YSc2MgPt2 in P-3m1 by r²SCAN -> reflectance at a wavelength of 450 nm 36 %, reflectance at a wavelength of 550 nm 48 %, reflectance at a wavelength of 633 nm 54 %, reflectance at a wavelength of 650 nm 56 %
AgTi4S8 in F-43m, cubic by r²SCAN -> reflectance at a wavelength of 450 nm 30 %, reflectance at a wavelength of 550 nm 32 %, reflectance at a wavelength of 633 nm 37 %, reflectance at a wavelength of 650 nm 37 %
CaAuZn in Pnma, orthorhombic by r²SCAN -> reflectance at a wavelength of 450 nm 65 %, reflectance at a wavelength of 550 nm 58 %, reflectance at a wavelength of 633 nm 52 %, reflectance at a wavelength of 650 nm 53 %
Sr2PdPt4As3 in P-4m2, tetragonal by r²SCAN -> reflectance at a wavelength of 450 nm 48 %, reflectance at a wavelength of 550 nm 49 %, reflectance at a wavelength of 633 nm 45 %, reflectance at a wavelength of 650 nm 44 %
Pd9Cu2Sb in P4/mmm, tetragonal by r²SCAN -> reflectance at a wavelength of 450 nm 60 %, reflectance at a wavelength of 550 nm 63 %, reflectance at a wavelength of 633 nm 66 %, reflectance at a wavelength of 650 nm 67 %
SrNiCu3 in Cmcm, orthorhombic by r²SCAN -> reflectance at a wavelength of 450 nm 50 %, reflectance at a wavelength of 550 nm 58 %, reflectance at a wavelength of 633 nm 60 %, reflectance at a wavelength of 650 nm 60 %
PdAg8 in I4/mmm by r²SCAN -> reflectance at a wavelength of 450 nm 63 %, reflectance at a wavelength of 550 nm 74 %, reflectance at a wavelength of 633 nm 82 %, reflectance at a wavelength of 650 nm 84 %
Sc3Ni3Zn in Cmcm, orthorhombic by r²SCAN -> reflectance at a wavelength of 450 nm 52 %, reflectance at a wavelength of 550 nm 52 %, reflectance at a wavelength of 633 nm 54 %, reflectance at a wavelength of 650 nm 54 %
CuIn2AsS2 in I-4m2, tetragonal by r²SCAN -> reflectance at a wavelength of 450 nm 28 %, reflectance at a wavelength of 550 nm 28 %, reflectance at a wavelength of 633 nm 26 %, reflectance at a wavelength of 650 nm 25 %
LaY2As3 in Immm, orthorhombic by r2SCAN+rVV10 -> reflectance at a wavelength of 450 nm 35 %, reflectance at a wavelength of 550 nm 34 %, reflectance at a wavelength of 633 nm 36 %, reflectance at a wavelength of 650 nm 36 %
LaIrIn in Pnma, orthorhombic by r²SCAN -> reflectance at a wavelength of 450 nm 50 %, reflectance at a wavelength of 550 nm 53 %, reflectance at a wavelength of 633 nm 50 %, reflectance at a wavelength of 650 nm 50 %
Hf2Cu2Al3 in Cmcm, orthorhombic by r²SCAN -> reflectance at a wavelength of 450 nm 53 %, reflectance at a wavelength of 550 nm 57 %, reflectance at a wavelength of 633 nm 57 %, reflectance at a wavelength of 650 nm 57 %
LaRhPdIn2 in P4/nmm, tetragonal by r²SCAN -> reflectance at a wavelength of 450 nm 47 %, reflectance at a wavelength of 550 nm 55 %, reflectance at a wavelength of 633 nm 56 %, reflectance at a wavelength of 650 nm 57 %
CaBi4 in C2/c by r2SCAN+rVV10 -> reflectance at a wavelength of 450 nm 63 %, reflectance at a wavelength of 550 nm 64 %, reflectance at a wavelength of 633 nm 64 %, reflectance at a wavelength of 650 nm 64 %
Ru4Al3P in Pmmm by r²SCAN -> reflectance at a wavelength of 450 nm 45 %, reflectance at a wavelength of 550 nm 37 %, reflectance at a wavelength of 633 nm 31 %, reflectance at a wavelength of 650 nm 30 %
ZrTaTe4 in P-3m1, trigonal by r2SCAN+rVV10 -> reflectance at a wavelength of 450 nm 26 %, reflectance at a wavelength of 550 nm 30 %, reflectance at a wavelength of 633 nm 43 %, reflectance at a wavelength of 650 nm 44 %
BaSr2Al5 in P6_3/mmc, hexagonal by r²SCAN -> reflectance at a wavelength of 450 nm 50 %, reflectance at a wavelength of 550 nm 54 %, reflectance at a wavelength of 633 nm 56 %, reflectance at a wavelength of 650 nm 56 %
Y2Nb2C3 in C2/m, monoclinic by r²SCAN -> reflectance at a wavelength of 450 nm 38 %, reflectance at a wavelength of 550 nm 40 %, reflectance at a wavelength of 633 nm 48 %, reflectance at a wavelength of 650 nm 48 %
Pt2Ag3Au3 in Immm by r²SCAN -> reflectance at a wavelength of 450 nm 57 %, reflectance at a wavelength of 550 nm 60 %, reflectance at a wavelength of 633 nm 67 %, reflectance at a wavelength of 650 nm 69 %
RhSnS4 in C2/m, monoclinic by r2SCAN+rVV10 -> reflectance at a wavelength of 450 nm 39 %, reflectance at a wavelength of 550 nm 31 %, reflectance at a wavelength of 633 nm 25 %, reflectance at a wavelength of 650 nm 23 %
NiRuAl2 in Fm-3m, cubic by r²SCAN -> reflectance at a wavelength of 450 nm 45 %, reflectance at a wavelength of 550 nm 47 %, reflectance at a wavelength of 633 nm 50 %, reflectance at a wavelength of 650 nm 50 %
TiIrCuZn in F-43m, cubic by r²SCAN -> reflectance at a wavelength of 450 nm 52 %, reflectance at a wavelength of 550 nm 50 %, reflectance at a wavelength of 633 nm 52 %, reflectance at a wavelength of 650 nm 50 %
La3AlSe2 in Immm, orthorhombic by r2SCAN+rVV10 -> reflectance at a wavelength of 450 nm 29 %, reflectance at a wavelength of 550 nm 36 %, reflectance at a wavelength of 633 nm 41 %, reflectance at a wavelength of 650 nm 42 %
V4FeRu5 in P4/mmm, tetragonal by r²SCAN -> reflectance at a wavelength of 450 nm 64 %, reflectance at a wavelength of 550 nm 60 %, reflectance at a wavelength of 633 nm 59 %, reflectance at a wavelength of 650 nm 59 %